Simulation summary

We ran r²SCAN+rVV10 on antifluorite Ir2P(100) on top of cubic ZrMo2(111), coincidence cell 3 and found that its work of separation is 6.33 J/m², its shortest distance across is 2.53 Å and its contact potential is 0.551 eV.
We ran r²SCAN+rVV10 on Fm-3m Al(111) on P63/mmc Li3P(0001) (remark: this method failed a lab check: work of separation) and found that its work of separation is 0.717 J/m².
When orthorhombic TaVO5(101) on top of tetragonal GeO2(100) is calculated with r²SCAN+rVV10, the work of separation is 0.54 J/m², the shortest distance across is 1.95 Å and the interface dipole is -0.73 eV.
When B2 TiTc(110) on top of rock-salt MgO(100) is calculated with r²SCAN+rVV10 (remark: this method failed a lab check: work of separation), the work of separation is 0.855 J/m².
We ran r²SCAN+rVV10 on hexagonal Tm(0001) on top of rhombohedral GaF3(0001) (remark: this method failed a lab check: work of separation) and found that its work of separation is 5.05 J/m².
We ran r²SCAN+rVV10 on hexagonal BN(0001) on top of tetragonal CdAs2(100) and found that its work of separation is 0.295 J/m², its shortest distance across is 3.16 Å and its interface dipole is -0.973 eV.
When cubic GeTe(100) on top of cubic IrP3(100) is calculated with r²SCAN+rVV10, the work of separation is 1.25 J/m², the shortest distance across is 2.41 Å and the interface dipole is -1.02 eV.
We ran r²SCAN+rVV10 on the rutile-structured RuO2(100)–Pd(001) interface and found that its work of separation is 1.94 J/m², its work of adhesion (at most twice the metal's surface energy) is 1.94 J/m², its contact angle is 94 degrees and its spacing is 1.52 Å.
We ran r²SCAN+rVV10 on TaN(10-10) [P-6m2] on top of rhombohedral Ni3Se2(10-11) and found that its work of separation is 1.18 J/m², its shortest distance across is 2.01 Å and its contact potential is 0.73 eV.
We ran r²SCAN+rVV10 on rock-salt KF(100) on top of cubic SrO(100), coincidence cell 2 and found that its work of separation is 0.269 J/m², its shortest distance across is 2.79 Å and its interface dipole is -0.635 eV.
We ran r²SCAN+rVV10 on Fm-3m NdSe(100) on Fm-3m YB12(100) and found that its work of separation is 1.96 J/m², its shortest distance across is 2.55 Å and its contact potential is -2.57 eV.
When tetragonal CdZnTe2(001) [zincblende (100)] on top of trigonal Mg3Nb6O11(01-12) is calculated with r²SCAN+rVV10, the work of separation is 1.05 J/m², the shortest distance across is 1.96 Å and the interface dipole is 0.95 eV.
We ran r²SCAN+rVV10 on L21 Co2FeAl(110) on top of α-SrTa2O6(100) (remark: this method failed a lab check: work of separation) and found that its work of separation is 0.89 J/m².
When P63/mmc Ti(10-10) on I-42d CuBSe2(110) is calculated with r²SCAN+rVV10 (remark: this method failed a lab check: work of separation), the work of separation is 3.13 J/m².
When orthorhombic Pt3Ge2(100) on top of cubic BeSe(110), coincidence cell 3 is calculated with r²SCAN+rVV10 (remark: this method failed a lab check: work of separation), the work of separation is 1.32 J/m².
We ran r²SCAN+rVV10 on orthorhombic PtGe(001) on top of hexagonal NbN(10-11) and found that its work of separation is 3.23 J/m², its shortest distance across is 2.12 Å and its contact potential is 1.09 eV.
When cubic CaSe(100) on top of hexagonal MoTe2(0001) is calculated with r²SCAN+rVV10, the work of separation is 0.327 J/m², the shortest distance across is 3.77 Å and the interface dipole is -0.235 eV.
When cubic NaF(100) on top of rhombohedral RbLuSe2(11-20), coincidence cell 2 is calculated with r²SCAN+rVV10, the work of separation is 0.419 J/m², the shortest distance across is 2.16 Å and the interface dipole is -1.79 eV.
We ran r²SCAN+rVV10 on tetragonal Ni3P(110) on top of cubic ZnS(110) (remark: this method failed a lab check: work of separation) and found that its work of separation is 0.949 J/m².
We ran r²SCAN+rVV10 on cubic LaP(100) on top of orthorhombic SrN6(001) and found that its work of separation is 0.51 J/m², its shortest distance across is 2.74 Å and its interface dipole is -0.48 eV.
We ran r²SCAN+rVV10 on orthorhombic KAuO2(010) on top of monoclinic Al2O3(100) and found that its work of separation is 0.303 J/m², its shortest distance across is 2.92 Å and its interface dipole is -0.503 eV.
We ran r²SCAN+rVV10 on tetragonal Ba2ZnN2(110) on top of cubic InP(110), coincidence cell 2 and found that its work of separation is 1.10 J/m², its shortest distance across is 1.70 Å and its interface dipole is -2.68 eV.
We ran r²SCAN+rVV10 on bcc Li(110) on top of hexagonal TaS2(0001), coincidence cell 2 and found that its work of separation is 2.50 J/m², its shortest distance across is 2.26 Å and its contact potential is -2.88 eV.
When cubic Ca(111) on top of hexagonal AlN(10-10) is calculated with r²SCAN+rVV10 (remark: this method failed a lab check: work of separation), the work of separation is 1.79 J/m².
When cubic PbS(100) on top of cubic Ca3SnO(100) is calculated with r²SCAN+rVV10, the work of separation is 0.79 J/m² and the shortest distance across is 2.38 Å.
When orthorhombic FeSe2(001) on top of rhombohedral RbNdS2(10-14) is calculated with r²SCAN+rVV10, the work of separation is 0.52 J/m², the shortest distance across is 2.34 Å and the interface dipole is 1.12 eV.
We ran r²SCAN+rVV10 on cubic PbS(100) on top of cubic GaSb(110) and found that its work of separation is 0.50 J/m² and its shortest distance across is 2.40 Å.
When Im-3m Na(110) on R-3m PtCoO2(01-12) is calculated with r²SCAN+rVV10, the work of separation is 1.48 J/m², the shortest distance across is 2.23 Å and the contact potential is -2.21 eV.
When α-Al(100) on top of NaCl-type HoS(100) is calculated with r²SCAN+rVV10, the work of separation is 1.35 J/m², the shortest distance across is 3.02 Å and the contact potential is 1.88 eV.
When Co(0001) on W-ended WC(0001) (tungsten carbide structure) is calculated with r²SCAN+rVV10 (remark: this method failed its lab check), the work of separation is 5.11 J/m², the work of adhesion (at most twice the metal's surface energy) is 5.10 J/m² and the contact angle is 0 degrees.
When the TaN(11−20) (ε-TaN type)–Ni(111) interface is calculated with r²SCAN+rVV10, the work of separation is 2.95 J/m², the work of adhesion (at most twice the metal's surface energy) is 2.95 J/m², the contact angle is 79 degrees and the spacing is 1.85 Å.
We ran r²SCAN+rVV10 on the thortveitite-structured Y2Si2O7(111)–Fe(110) interface (remark: the interface didn't stay intact; this method failed a lab check: a work of adhesion's change between two substrates) and found that its work of separation is 1.64 J/m², its work of adhesion (at most twice the metal's surface energy) is 1.64 J/m² and its contact angle is 115 degrees.